PET-MAD-S 1.6+D3(BJ) (machine-learned potential) run on CdI2-type NiO2 finished: cell volume (3 atoms) = 29.83 Å³, volume per atom = 9.943 Å³
HSE06 hybrid DFT run on Sr3MgPbSn (space group Pmc2_1) finished: unit cell volume = 412.8 Å³, number of formula units Z = 2
AM05 run on KSi2P3 (space group C2/c) finished: volume of the unit cell (96 atoms) = 2160 Å³
r2SCAN meta-GGA run on Y8PtSe4S3 (space group R-3m) finished: unit-cell volume (hexagonal axes) = 1116 Å³, number of formula units Z = 3
r2SCAN meta-GGA run on Sr2Rh4GaSn3 (space group P-4m2) finished: unit cell volume (10 atoms) = 214.5 Å³
r²SCAN+D4 run on GaNH2 (space group P3m1) finished: conventional cell volume = 125.8 Å³, number of formula units Z = 3, volume per atom = 10.48 Å³
DFT (PBEsol) run on chalcopyrite LiGaTe2 finished: cell volume = 471.2 Å³, number of atoms in the cell = 16, volume per atom = 29.45 Å³
BLYP run on SnSSe (space group I41md) finished: unit cell volume = 683.8 Å³, number of atoms in the cell = 24
HSE06+D3(BJ) run on La2Te2S (space group R-3m) finished: unit cell volume (hexagonal axes) = 495.2 Å³, number of formula units Z = 3, volume per atom = 33.01 Å³
r2SCAN meta-GGA run on Ta8Cd (space group I4/mmm) finished: volume of the unit cell = 329.7 Å³, number of formula units Z = 2, volume per atom = 18.32 Å³
r²SCAN+U run on V2Mo3O14 (space group Pna2_1) finished: conventional cell volume = 1075 Å³, number of atoms in the cell = 76
SevenNet-l3i5 (machine-learned potential) run on CaSO4 (space group Pmn21) finished: volume of the unit cell (12 atoms) = 163.8 Å³
DFT (PBEsol) run on ordered In0.6Ga0.4N (space group Imm2) finished: cell volume (20 atoms) = 274.3 Å³, volume per atom = 13.72 Å³
HSE06+D3 run on Y2H2ClI3 (space group P3m1) finished: cell volume = 202.0 Å³, number of atoms in the cell = 8
r²SCANh run on CaLaReH6 (space group F-43m) finished: cell volume V (Z = 4) = 406.4 Å³, volume per atom = 11.29 Å³
r²SCAN+rVV10 run on Rb5US6 (space group C2/m) finished: unit-cell volume = 775.0 Å³, number of formula units Z = 2
DFT (PBEsol) run on HfTe3Se (space group Ama2) finished: unit-cell volume (Z = 4) = 570.0 Å³
r2SCAN meta-GGA run on Cu2AlBTe4 (space group I-4) finished: conventional cell volume = 391.4 Å³, number of atoms in the cell = 16
r2SCAN meta-GGA run on CdHg3BeSTe4 (space group Pm) finished: cell volume (Z = 2) = 616.9 Å³
HSE06 hybrid DFT run on MgHgZn3Te5 (space group R3m) finished: unit cell volume (hexagonal axes) = 936.1 Å³, number of formula units Z = 3
TPSS run on MoN (space group P6_3/mmc) finished: conventional cell volume = 80.86 Å³, number of formula units Z = 4, volume per atom = 10.11 Å³
r2SCAN meta-GGA run on Co2HfSi (space group Pnma) finished: cell volume V (16 atoms) = 211.8 Å³, volume per atom = 13.24 Å³
r2SCAN meta-GGA run on ZrPd2Cd (space group Fm-3m) finished: volume of the unit cell = 281.4 Å³, number of formula units Z = 4
HSE06 hybrid DFT run on Y2FeMoO6 (space group P21/c) finished: unit cell volume (20 atoms) = 237.0 Å³, volume per atom = 11.85 Å³
Tersoff (force field) run on zinc-blende SiGe (space group F-43m) finished: volume of the conventional unit cell = 170.2 Å³, number of atoms in the cell = 8, volume per atom = 21.27 Å³
DFT-LDA run on IrPdGeSi (space group Pm) finished: unit cell volume = 117.3 Å³, number of formula units Z = 2, volume per atom = 14.67 Å³
r2SCAN meta-GGA run on Ti3In (space group I4/mmm) finished: conventional cell volume (Z = 2) = 146.0 Å³
OFR2 run on HfZrCTe (space group P6_3mc) finished: unit-cell volume (Z = 2) = 140.5 Å³
rVV10 run on Pb2V2Te5 (space group P-3m1) finished: unit-cell volume = 273.6 Å³, number of formula units Z = 1
r2SCAN meta-GGA run on Ba2LaRh (space group R3m) finished: unit-cell volume (hexagonal axes, 12 atoms) = 531.0 Å³
MS0 run on Ga3B2As5 (space group Imm2) finished: cell volume V (20 atoms) = 375.1 Å³
r2SCAN meta-GGA run on Ti2Zn3Al3 (space group Pmmm) finished: cell volume V (Z = 1) = 119.2 Å³